DFT results

DFT (r2SCAN) run on Mg4Si [P4/nmm, No. 129] finished: unit-cell volume = 220.1 Å³, number of formula units Z = 2
DFT-PBEsol run on KFeAlH6 [C2] finished: volume of the unit cell (18 atoms) = 184.0 Å³
vdW-DF2 run on As2O3 [R3m, No. 160] (remark: doubtful: it relaxed to a cell whose proportions differ from the given one's by over 8%) finished: volume of the unit cell (hexagonal axes) = 285.3 Å³, number of atoms in the cell = 15
DFT-PBE run on CdHgTe2 [P3m1] finished: unit-cell volume = 145.5 Å³, number of atoms in the cell = 4, volume per atom = 36.38 Å³
DFT (r2SCAN) run on KAlS2 [P-43m, No. 215] finished: volume of the unit cell = 507.2 Å³, number of formula units Z = 4, volume per atom = 31.70 Å³
DFT (r2SCAN) run on Y5RhAu4 [P4/mmm] finished: volume of the unit cell (10 atoms) = 224.3 Å³
DFT-PBE run on Er2Ni2AlGe4 [Cmce, No. 64] finished: unit-cell volume (Z = 4) = 613.8 Å³, volume per atom = 17.05 Å³
DFT-PBEsol run on InAl2GaAs2P2 [Cm, No. 8] finished: cell volume V = 364.0 Å³, number of formula units Z = 2
PBE+D3(BJ) run on Tl2Ga2SSe3 [P3m1, No. 156] finished: conventional cell volume = 213.8 Å³, number of formula units Z = 1
DFT (r2SCAN) run on In [I4/mmm] finished: volume of the conventional unit cell = 52.60 Å³, number of atoms in the cell = 2, volume per atom = 26.30 Å³
PET-OMAD-S (machine-learned potential) run on LiInSe2 [R-3m, No. 166] finished: unit cell volume (hexagonal axes, Z = 3) = 253.0 Å³
DFT (r2SCAN) run on Ga2IrO6 [P42/mnm, No. 136] finished: unit cell volume (18 atoms) = 184.0 Å³
DFT (r2SCAN) run on GeSiO4 [P321, No. 150] finished: unit cell volume = 200.5 Å³, number of formula units Z = 2
WC run on TiWAlC [P63mc, No. 186] finished: cell volume V (Z = 2) = 106.3 Å³, volume per atom = 13.29 Å³
r2SCAN+rVV10 run on C15H15BrO3 [P21] finished: volume of the conventional unit cell = 671.2 Å³, number of formula units Z = 2
hybrid DFT (HSE06) run on spinel Zn2SiO4 finished: unit cell volume = 542.0 Å³, number of atoms in the cell = 56